DFT results

[PBE] luzonite AlGa3As4 [P-43m]: ν (Hill average) = 0.234, HV (empirical estimate) = 6.135 GPa, longitudinal sound velocity vl (polycrystalline) = 4.997 km s⁻¹, S-wave velocity of the polycrystalline material = 2.943 km s⁻¹, θD^el = 338.0 K
[PBEsol] rocksalt barium telluride [Fm-3m]: ν (Hill average) = 0.266, longitudinal sound velocity vl (polycrystalline) = 3.270 km s⁻¹, S-wave velocity of the polycrystalline material = 1.846 km s⁻¹, θD^el = 175.9 K
[PBEsol] W2IrCu [Pmm2]: ν (Hill average) = 0.327, longitudinal sound velocity vl (polycrystalline) = 5.071 km s⁻¹, S-wave velocity of the polycrystalline material = 2.574 km s⁻¹, θD^el = 354.8 K
[PBEsol] ordered Nb0.5Ta0.5W [Cmm2]: ν (Hill average) = 0.335, longitudinal sound velocity vl (polycrystalline) = 4.840 km s⁻¹, S-wave velocity of the polycrystalline material = 2.409 km s⁻¹, θD^el = 316.1 K
[PBEsol] Cu2TaTi [Pmmm]: ν (Hill average) = 0.350, longitudinal sound velocity vl (polycrystalline) = 4.798 km s⁻¹, S-wave velocity of the polycrystalline material = 2.305 km s⁻¹, θD^el = 319.5 K
[PBEsol] cubic diamond (carbon), 3 GPa: ν (Hill average) = 0.084, longitudinal sound velocity vl (polycrystalline) = 18.11 km s⁻¹, S-wave velocity of the polycrystalline material = 12.21 km s⁻¹, θD^el = 2236 K [expt.: C (cubic, Fd-3m) at ambient pressure: longitudinal speed of sound = 18.108 km/s (298 K, quasi-isotropic); C (diamond, Fd-3m) at ambient pressure: Poisson's ratio = 0.07 (indenter), transverse speed of sound = 12.8 km/s, Debye temperature = 2200 K (single crystal, calorimetric)]
[r2SCAN] Ge2Si2TaW [P4/mmm]: ν (Hill average) = 0.174, longitudinal sound velocity vl (polycrystalline) = 6.186 km s⁻¹, S-wave velocity of the polycrystalline material = 3.887 km s⁻¹, θD^el = 520.1 K
[PBEsol] zinc-blende ZnS [F-43m]: ν (Hill average) = 0.309, longitudinal sound velocity vl (polycrystalline) = 5.448 km s⁻¹, S-wave velocity of the polycrystalline material = 2.864 km s⁻¹, θD^el = 355.9 K [expt.: Poisson's ratio = 0.29 (sphalerite, CVD material), longitudinal speed of sound = 5.51 km/s (β), transverse speed of sound = 2.56 km/s (sphalerite), Debye temperature = 315 K (cubic, 300 K)]